DFT results

MgC2 (magnesium acetylide) in P4_2/mnm, No. 136 by r2SCAN → cell volume (6 atoms) 76.11 Å³
AlN in Fm-3m by LDA → volume of the conventional unit cell (8 atoms) 64.91 Å³, volume per atom 8.114 Å³